First-principles data

Task: estimate the DFT (PBEsol) result for Zn2SnCdTe4 (Fmm2).
Answer: mass per unit volume 5.442 g cm⁻³ and mean NN distance 2.727 angstrom